Calculated properties

Formula  Symmetry  Functional  Result
Ni2RuIrAl4  R-3m  r²SCAN  volume per atom 13 Å³/atom
La2FePd3As4  P-4m2  r²SCAN  mass per unit volume 8.13 g cm⁻³